* Hf4PdC3 (P6_3/mmc), temperature: 500: Boltzmann equation in r2SCAN (remark: without scattering by electrons; metallic, and in good metals electrons carry most of the heat; the lattice part leaves out scattering by electrons, so may be too high) isotropic average of the lattice thermal conductivity tensor at 500 K (Boltzmann transport, r2SCAN meta-GGA) 4.27 W/mK, κ_lat along the lowest-conductivity axis (T = 500 K, BTE, r²SCAN) 2.07 W/mK, highest-to-lowest directional ratio of lattice thermal conductivity κl at 500 K obtained by solving the BTE with r2SCAN force constants 2.60